| compound | space group | method | result |
|---|---|---|---|
| montroydite (HgO) | #62 | rev-vdW-DF2 | unit cell volume (8 atoms) 135.7 Å³; volume per atom 16.96 Å³ |
| Cr2 Ni1 O7 | #15 | r2SCAN+U | unit cell volume (Z = 4) 524.4 Å³ |
| Si3 Sn1 | #31 | PET-MAD-S 1.6 (machine-learned potential) | unit cell volume 187.4 Å³; number of formula units Z 2 |
| Br2 Cl2 Pd1 Rb2 | #25 | r2SCAN+rVV10 | unit cell volume 234.8 Å³; number of atoms in the cell 7; volume per atom 33.54 Å³ |
| n = 3 Ruddlesden–Popper Sr4Ti3O10 | - | r2SCAN | unit cell volume (34 atoms) 429.1 Å³ |
| Li5 Nb1 Ni2 O8 | #3 | HSE06 | unit cell volume 141.0 Å³; number of atoms in the cell 16 |
| Bi3 In5 | #140 | LDA | unit cell volume 862.7 Å³; number of atoms in the cell 32 |
| Ti3C2Ge | P63/mmc | PBEsol | unit cell volume 144.1 Å³; number of atoms in the cell 12; volume per atom 12.01 Å³ |
| As1 B2 N1 | #160 | PET-OMAD-S (machine-learned potential) | unit cell volume (hexagonal axes, 12 atoms) 116.2 Å³ |
| Ba15 Ge1 Hf16 O48 | #160 | PBEsol | unit cell volume (hexagonal axes, 240 atoms) 3449 Å³; volume per atom 14.37 Å³ |
| Ba | #63 | PBEsol | unit cell volume 232.8 Å³; number of atoms in the cell 4; volume per atom 58.21 Å³ |
| InGa4PSb4 | I-4 | optB86b-vdW | unit cell volume 565.6 Å³; number of atoms in the cell 20 |
| PbO2 | Fm-3m | PBEsol+D3(BJ) | unit cell volume (12 atoms) 147.3 Å³; volume per atom 12.28 Å³ |
| Ge5 Sn1 V4 | #82 | r2SCAN | unit cell volume 362.6 Å³; number of formula units Z 2 |
| Al4 O12 Si3 | #12 | HSE06 | unit cell volume 333.6 Å³; number of atoms in the cell 38 |
| Ni1 Pd1 Si2 | #99 | PBEsol | unit cell volume (Z = 1) 50.80 Å³; volume per atom 12.70 Å³ |
| F6 Na1 Rb1 Ru1 | #149 | SevenNet-0 (machine-learned potential) | unit cell volume (9 atoms) 169.0 Å³; volume per atom 18.77 Å³ |
| dhcp Au | - | MACE-MPA-0 (machine-learned potential) | unit cell volume 72.37 Å³; number of atoms in the cell 4 |
| Ca3N2 | P63/mmc | PBEsol | unit cell volume 185.8 Å³; number of formula units Z 2 |
| Bi2Po2S | R-3m | r2SCAN+D4 | unit cell volume (hexagonal axes, Z = 3) 500.2 Å³ |
| Ag2 Cu3 Ni1 Sn2 | #6 | PET-OMat-S (machine-learned potential) | unit cell volume 126.5 Å³; number of atoms in the cell 8 |
| dolomite-type SrMgC2O6 | - | r2SCAN+D3(BJ) | unit cell volume (hexagonal axes) 340.0 Å³; number of atoms in the cell 30 |
| Ni1 Te1 | #166 | PBE+D3(BJ) | unit cell volume (hexagonal axes, 12 atoms) 243.4 Å³ |
| GdPdAu6 | Fm-3m | r2SCAN | unit cell volume (32 atoms) 591.7 Å³ |